DFT results

With DFT-HSE06, we obtain for MnGa2O4 in C2/m, #12 (remark: not the ground state) a ΔEf of -1.9 eV/atom.
Calculations on ZrTaSi2As2 in P4mm, #99 with DFT-r2SCAN yield a calculated VBM–CBM gap of 0.0 eV.
With r²SCAN+rVV10 with HSE06 band edges, we obtain for P on Si's site in SiSeS in P21/c (in the growth that favours it most) an energy of defect formation with the Fermi level at the gap centre of 0.99 eV.
Calculations on Sr3SnAt2 in Immm, #71 with r²SCAN+SOC yield a hole-band spin splitting of 0.00 meV, a k-linear spin-splitting coefficient of the valence band of 0.00 eV Å, a CB spin splitting of 0.00 meV and a conduction-band spin-splitting constant α of 0.00 eV Å.
Calculations on Cu2PdIn in F-43m with DFT-r2SCAN yield an In 5p PDOS per atom integrated over occupied states of 2.5 and an In 5p-band center vs. EF (occupied states) of -3.58 eV.
Calculations on IrSbP in P2_1/c, #14 (at 300 kelvin) with DFT-r2SCAN yield a phonon frequency at 50% of cumulative κ_lat (grain size 100 nm) of 94 1/cm and a phonon frequency at 90% of cumulative κ_lat (grain size 100 nm) of 150 1/cm.
Calculations on Sr3Fe2IrO9 in P-3m1, #164 with r²SCAN+U yield a magnitude of ms(Fe) with SOC of 3.82 μ_B and a magnitude of ms(Ir) with SOC of 1.12 μ_B.
Calculations on Ba5NiAg in C2/c, #15 with DFT-r2SCAN yield a net magnetic moment μ of 0.0 μB per atom.